Calculated properties

formula & symmetry & theory & ΔH$_{f}$ [eV/atom] \\
\hline
LuBi$_{2}$ScO$_{8}$ & C2/c & r2SCAN meta-GGA & -2.16 \\